First-principles data

Task: estimate the r²SCAN result for AlIrSr (Pbcm).
Answer: electronic density of states N(EF) with SO coupling 0.39 per eV per atom